Calculated properties

HgMn₈Ta₃ [#156] / rev-vdW-DF2 (remark: another spin order may be lower) / total spin moment 0.71 μB per formula unit
Fe3Co3Pt2 [Pmmm] / vdW-DF-cx (remark: another spin order may be lower) / M_tot 13.64 μB per formula unit
FePtO4 [Imm2] / LDA / total magnetic moment 0.00 μB/formula unit
AlO₆RuSr₂ [#225] / r²SCAN / total magnetic moment 0.00 μB/formula unit
Ga2CrSe4 [P-3m1] / r2SCAN+rVV10 (remark: the magnetic order is undecided) / total spin moment per formula unit 3.9 μB
H₇Rh₂Sr [#227] / r²SCAN / net magnetic moment 0.00 μB per formula unit
Cl₂CrF [#71] / LDA (remark: other calculations of this phase find no net moment) / net moment 3.0 μB/formula unit
F₃KOTi [#146] / HSE06 / total magnetic moment 0.00 μB per formula unit